Simulation summary

r2SCAN gives ScSn3 in Cmcm a ρλ figure of merit along the worst transport axis of 28.8 ×10⁻¹⁶ Ω m².
r2SCAN+rVV10 gives Y4PTe2S in P2/m a ρλ figure of merit along the worst transport axis of 50.8 ×10⁻¹⁶ Ω m².
r2SCAN gives BaAuAl2Si in I4mm a ρλ figure of merit along the worst transport axis of 52.1 ×10⁻¹⁶ Ω m².
r2SCAN+U+rVV10 gives Cu2RhBr6 in C2/m a ρλ figure of merit along the worst transport axis of 542 ×10⁻¹⁶ Ω m² and a transport spin polarization of -100 %.
r2SCAN gives TiPd4Zn3 in Pmma a ρλ figure of merit along the worst transport axis of 30.3 ×10⁻¹⁶ Ω m².
r2SCAN gives SrRhPdSnSb in P4/nmm a ρλ figure of merit along the worst transport axis of 12.6 ×10⁻¹⁶ Ω m².
r2SCAN+rVV10 gives Ga4Bi3As in R3m a ρλ figure of merit along the worst transport axis of 888 ×10⁻¹⁶ Ω m².
r2SCAN gives Sc6PdP2S3 in C2/m a ρλ figure of merit along the worst transport axis of 37.9 ×10⁻¹⁶ Ω m².
r2SCAN gives Tm4Ni2InGe4 in C2/m a ρλ figure of merit along the worst transport axis of 44.2 ×10⁻¹⁶ Ω m².
r2SCAN gives Ni2Zn5 in P4/mbm a ρλ figure of merit along the worst transport axis of 12.0 ×10⁻¹⁶ Ω m².
r2SCAN+rVV10 gives CaHf4Se8 in R-3m a ρλ figure of merit along the worst transport axis of 130 ×10⁻¹⁶ Ω m².
r2SCAN gives Ag5ZnGa6 in C2/m a ρλ figure of merit along the worst transport axis of 12.5 ×10⁻¹⁶ Ω m².